Calculated properties

Fm-3m Cu(111) on Pnnm In4Te3(010) / r2SCAN+rVV10 / shortest distance across the interface 2.56 Å / interface dipole Δ 0.633 eV
fcc Pd(100)/monoclinic Al2O3(100) interface, coincidence cell 2 / r2SCAN+rVV10 / shortest distance across the interface 2.39 Å / interface dipole Δ 0.905 eV